Computed values

[MS0] SiC2N4 (Pn-3m): unit cell volume (14 atoms) = 290.9 Å³
[PET-OMat-S (machine-learned potential)] Ga6CuCo (P-6m2): unit cell volume = 128.4 Å³, number of formula units Z = 1
[DFT-PBEsol] kesterite-type ZnAg2GeSe4: unit cell volume = 386.8 Å³, number of formula units Z = 2, volume per atom = 24.17 Å³
[r2SCAN+U] Mn5Cs2O9 (P-3m1): unit cell volume (Z = 1) = 226.2 Å³
[DFT-r2SCAN] LaCrO4 (lanthanum chromate(V)) (I4_1/a): unit cell volume (24 atoms) = 321.0 Å³
[DFT-PBE] CoBaCO2 (P4/mmm): unit cell volume = 65.06 Å³, number of atoms in the cell = 5, volume per atom = 13.01 Å³
[DFT-PBEsol] AuPt (P4/nmm): unit cell volume = 63.92 Å³, number of formula units Z = 2
[DFT-r2SCAN] IrLaP (P6_3/mmc): unit cell volume = 125.0 Å³, number of formula units Z = 2
[SevenNet-0 (machine-learned potential)] ZnSr2H6 (P-3m1): unit cell volume = 105.1 Å³, number of atoms in the cell = 9, volume per atom = 11.68 Å³
[DFT-r2SCAN] NiFe2 (Pnma): unit cell volume = 137.3 Å³, number of atoms in the cell = 12
[MACE-MPA-0 (machine-learned potential)] Sr2BaAsPO8 (R3m): unit cell volume (hexagonal axes) = 562.2 Å³, number of formula units Z = 3, volume per atom = 14.42 Å³
[PET-OMAD-S (machine-learned potential)] Al7Rh (P4/mmm): unit cell volume = 121.4 Å³, number of formula units Z = 1
[vdW-DF3-opt2] GaNaCs2P2 (Ibam): unit cell volume = 685.2 Å³, number of formula units Z = 4, volume per atom = 28.55 Å³
[SevenNet-0 (machine-learned potential)] VW2Ti3 (P4/mmm) (remark: not the ground state): unit cell volume = 93.93 Å³, number of atoms in the cell = 6
[DFT-HSE06] La4O4BrClI2 (I4mm): unit cell volume (24 atoms) = 616.5 Å³
[r2SCAN+rVV10] CsTlSn2Te4 (I222): unit cell volume (16 atoms) = 590.6 Å³